## Pt7Zn12 phase
DFT-r2SCAN results
volume change on formation from the elements: -0.798 %
formation enthalpy ΔHf: -994 kJ/mol
E(compound) − E(competing phases): -139 kJ/mol
tensile modulus: 157 GPa
volume modulus of elasticity: 160 GPa
shear modulus of elasticity: 59 GPa

## Nb6RuIn intermetallic [No. 200]
DFT-r2SCAN results
hull distance: 14 meV atom⁻¹
cohesive energy Ec: 6.06 eV per atom
electronic density of states at the Fermi level N(EF): 0.72 per eV per atom
unenhanced Sommerfeld coefficient γ: 13.60 mJ/(mol K²)
volumetric mass density: 9.04 g/cc